First-principles data

MnP-type zirconium monotelluride | the bands' velocities (r2SCAN, with PBEsol's spin-orbit correction) | ħω_p (r²SCAN): 1.95 eV
rhombohedral LiPd2Cu2 (R-3m, rhombohedral) | r2SCAN | ħω_p (r²SCAN): 5.12 eV | line resistivity at 8 nm linewidth and 300 K (square cross-section, r2SCAN): 14.8 uOhm cm | r2SCAN electron-phonon resistivity at 77 K in the Ziman approximation: 0.75 uOhm cm | electron transport lifetime τtr at room temperature (Drude model, r2SCAN): 41.6 fs | r2SCAN phonon-limited TCR at room temperature: 0.367 % per K | maximum-to-minimum directional resistivity ratio from the r²SCAN functional: 1.17
hexagonal PrNiP (P63/mmc, hexagonal) | r2SCAN | ħω_p (r²SCAN): 3.07 eV | line resistivity at 8 nm linewidth and 300 K (square cross-section, r2SCAN): 52.5 uOhm cm | r2SCAN electron-phonon resistivity at 77 K in the Ziman approximation: 7.88 uOhm cm | electron transport lifetime τtr at room temperature (Drude model, r2SCAN): 9.8 fs | relative temperature coefficient of the electron-phonon resistivity, d(ln ρ)/dT, at room temperature: 0.369 % per K | maximum-to-minimum directional resistivity ratio from the r²SCAN functional: 3.82